Computed values

| crystal | space group | method | remark | result | expt. |
|---|---|---|---|---|---|
| O₆PbPuSr₂ | P2₁/c, No. 14 | r2SCAN+U | - | energy above the hull (EAH) 79 meV atom⁻¹; mass density 7.48 g/cm³ | - |
| gold monochloride | P4₂/ncm, No. 138 | r2SCAN+rVV10 | - | energy above the hull (EAH) 18 meV atom⁻¹; atomisation energy per atom 2.86 eV per atom; mass density 7.95 g/cm³; ΔHf (incl. SOC) -0.273 eV per atom | AuCl (I41/amd): cohesive energy = 526 kJ/mol (heats of formation), density = 7.6 g/cm³, formation enthalpy = -35.2 kJ/mol (298 K) |
| sodium triborate | Pna2₁, No. 33 | r2SCAN | - | energy above the hull (EAH) 5 meV atom⁻¹; atomisation energy per atom 6.31 eV per atom; mass density 2.57 g/cm³ | (Na2O)0.25(B2O3)0.75 (alloy, amorphous): density = 2.266 g/cm³ (annealed glass, batch composition, Archimedes in kerosene) |
| As₂BaCu₂O₈ | P2₁/c, No. 14 | r2SCAN | - | energy above the hull (EAH) 10 meV atom⁻¹; atomisation energy per atom 4.52 eV per atom; mass density 4.95 g/cm³ | - |
| NdS₄TbTl₂ | P2/m, No. 10 | r2SCAN+rVV10 | 4f levels left out | energy above the hull (EAH) 4 meV atom⁻¹; mass density 6.51 g/cm³; ΔHf (incl. SOC) -1.668 eV per atom | - |
| Li2NiNpO6 | P1 | r2SCAN+U | - | energy above the hull (EAH) 140 meV atom⁻¹; mass density 6.43 g/cm³ | - |
| AtGaNiO₆ | P3̄1c, No. 163 | r2SCAN+U | - | energy above the hull (EAH) 175 meV atom⁻¹; mass density 7.11 g/cm³; ΔHf (incl. SOC) -0.829 eV per atom | - |
| AgCoO₄P | P1̄, No. 2 | r2SCAN+U | - | energy above the hull (EAH) 0.0 meV atom⁻¹; mass density 5.30 g/cm³ | - |
| SrLaCuTe3 | P21/m | r2SCAN+rVV10 | - | energy above the hull (EAH) 62 meV atom⁻¹; atomisation energy per atom 4.41 eV per atom; mass density 5.67 g/cm³; ΔHf (incl. SOC) -1.432 eV per atom | - |
| CaPTe₃ | P2₁/c, No. 14 | r2SCAN+rVV10 | - | energy above the hull (EAH) 67 meV atom⁻¹; atomisation energy per atom 3.36 eV per atom; mass density 4.91 g/cm³; ΔHf (incl. SOC) -0.700 eV per atom | - |
| LiO₈PaTa₂ | C2/m, No. 12 | r2SCAN | - | energy above the hull (EAH) 83 meV atom⁻¹; atomisation energy per atom 7.06 eV per atom; mass density 7.93 g/cm³; ΔHf (incl. SOC) -3.188 eV per atom | - |
| K3TlP2O7 | C2221 | r2SCAN | - | energy above the hull (EAH) 13 meV atom⁻¹; atomisation energy per atom 4.69 eV per atom; mass density 3.75 g/cm³; ΔHf (incl. SOC) -2.268 eV per atom | - |